We ran DFT-PBEsol on rock-salt CaSe (uniaxial strain ∥ [001]: +1.5%) and found that its isotropic Poisson ratio (VRH) is 0.222, its longitudinal wave velocity of the polycrystalline aggregate is 4.957 km/s, its transverse elastic wave velocity in the polycrystal is 2.962 km/s and its Debye temperature (elastic) is 331.5 K.